DFT results

Compound & Symmetry & Functional & Formation energy from the elements [eV/atom] \\
\hline
monoclinic Cs$_4$AsS$_5$ & C2/m & r2SCAN & -1.07 \\